DFT results

crystal & symmetry & functional & result \\
\hline
strontium hexaboride & Pm$\bar{3}$m, No. 221 & PBEsol & unit-cell volume 72.65 Å³; number of formula units Z 1 \\
ZnCa$_{2}$Si$_{2}$O$_{7}$ & P$\bar{4}$2$_{1}$m, No. 113 & HSEsol & unit cell volume 298.8 Å³; number of atoms in the cell 24 \\
zircon-type holmium orthovanadate & - & AM05 & volume of the conventional unit cell 312.7 Å³; number of formula units Z 4 \\
AgLiSe & F$\bar{4}$3m, No. 216 & PBEsol & conventional cell volume (Z = 4) 228.8 Å³; volume per atom 19.06 Å³ \\
Al$_{3}$Cu$_{6}$EuBa$_{2}$ & C2/m, No. 12 & HSE06 & volume of the conventional unit cell (24 atoms) 546.0 Å³ \\
Al$_{2}$NiCo & P4/mmm, No. 123 & PBEsol & volume of the conventional unit cell (4 atoms) 45.99 Å³ \\
GaIn$_{6}$As$_{7}$ & R3, No. 146 & PBEsol & unit cell volume (hexagonal axes, 42 atoms) 1148 Å³; volume per atom 27.34 Å³ \\
VTaSi$_{2}$Sb$_{2}$ & P4mm, No. 99 & AM05 & unit-cell volume 101.1 Å³; number of atoms in the cell 6; volume per atom 16.85 Å³ \\